Calculated properties

Within r2SCAN+rVV10, RbBiAuCl6 in C2 is found to have a net spin moment of 0.00 μ_B/atom. Within DFT-r2SCAN, Mn3FeS4 in P-43m is found to have a net spin moment of 0.12 μ_B/atom. Sr2EuTaO6 in R-3 was studied in DFT-r2SCAN, where its net spin moment equals 0.60 μ_B/atom. Within DFT-r2SCAN, MgMoF6 in P-31c is found to have a net spin moment of 0.25 μ_B/atom. Within DFT-r2SCAN, Rb2HgF8 in C2/m is found to have a net spin moment of 0.00 μ_B/atom. Within DFT-HSE06, Bi2O3 (bismuth(III) oxide) in Pa-3 is found to have a net spin moment of 0.00 μ_B/atom. Within DFT-PBEsol, CoAg3Au3In5 in P3m1 is found to have a net spin moment of 0.13 μ_B/atom. FePdCu2 in P4mm (-1% [100] uniaxial strain) was studied in DFT-r2SCAN, where its net spin moment equals 0.83 μ_B/atom.